compound; symmetry; method; result
CaCu3O4; Pm-3n; r2SCAN+U; "cell volume V 171.5 Å³; number of formula units Z 2"
InSbS2; C2/m; PET-MAD-S 1.6 (machine-learned potential); "cell volume V (16 atoms) 429.7 Å³; volume per atom 26.86 Å³"